DFT results

We ran r2SCAN on CuV2S4 (Fd-3m, no. 227) and found that its electrons per atom (filled shells, Cu 3d) is 9.6, its band centre from the Fermi level (filled shells, Cu 3d) is -2.50 eV, its electrons per atom (filled shells, V 3d) is 3.6, its band centre from the Fermi level (filled shells, V 3d) is -2.44 eV, its electrons per atom (filled shells, S 3p) is 4.7 and its band centre from the Fermi level (filled shells, S 3p) is -3.78 eV. We ran PBEsol on RuPb4P4 (P1, no. 1) and found that its formation energy is 0.10 eV per atom. When LiMgInMo3O12 (P-1) is calculated with r2SCAN, the mean Bader basin volume (Li) is 3.3 Å³, the mean Bader basin volume (Mg) is 4.7 Å³, the mean Bader basin volume (In) is 11.5 Å³, the mean Bader basin volume (Mo) is 11.0 Å³ and the mean Bader basin volume (O) is 17.3 Å³. When spinel cadmium chromium selenide (Fd-3m, no. 227) is calculated with r2SCAN, the energy above hull is 0.0 meV/atom, the cohesive energy is 3.43 eV/atom and the density is 5.60 g/cm³. As measured, it has a density of 5.68 g/cm³ (spinel).